Compound; Symmetry; Functional; Result
9R-ZnS; R3m; Stillinger-Weber (force field); "unit-cell volume (hexagonal axes) 355.5 Å³; number of formula units Z 9"
Al6AsSb5; No. 156; PBEsol; "unit-cell volume 337.1 Å³; number of formula units Z 1"